We ran r2SCANh on monoclinic CClLaN2 (P2_1/m) and found that its volume of the conventional unit cell (Z = 2) is 160.2 Å³.
We ran r²SCAN on InBr (Cmcm) and found that its volume of the conventional unit cell is 260.1 Å³ and its number of formula units Z is 4.
We ran r²SCAN on Nb2MoO7 (I-4m2) and found that its volume of the conventional unit cell is 270.8 Å³ and its number of formula units Z is 2.
When rhombohedral scandium titanium nitride (ScTiN2) (R-3m) is calculated with HSE06, the volume of the conventional unit cell (hexagonal axes) is 121.9 Å³ and the number of formula units Z is 3.
When orthorhombic Fe-Al-Ga compound FeAlGa (Fdd2) is calculated with HSE06, the volume of the conventional unit cell is 298.9 Å³ and the number of formula units Z is 8.
When Ti2Ta3Mo4 (P-3m1) is calculated with r²SCAN, the volume of the conventional unit cell is 148.2 Å³ and the number of formula units Z is 1.
When Ga3As2N (I-4m2) is calculated with MACE-MPA-0 (machine-learned potential), the volume of the conventional unit cell is 229.0 Å³ and the number of atoms in the cell is 12.
When BaSrZnP2 (Cmc21) is calculated with GGA-PBEsol, the volume of the conventional unit cell (Z = 4) is 518.4 Å³.
When cubic Hf-Pd-Zn compound HfPdZn2 (F-43m) is calculated with GGA-PBEsol, the volume of the conventional unit cell (Z = 4) is 248.4 Å³.
When B2 AlPd is calculated with HSE06, the volume of the conventional unit cell is 28.46 Å³ and the number of formula units Z is 1.
When trigonal Cu-Ga-Al compound Cu2GaAl2 (P3m1) is calculated with GGA-PBEsol, the volume of the conventional unit cell is 72.77 Å³ and the number of formula units Z is 1.
We ran PBE+D3(BJ) on tetragonal copper tin oxide (CuSn3O4) (P4mm) and found that its volume of the conventional unit cell is 131.1 Å³ and its number of formula units Z is 1.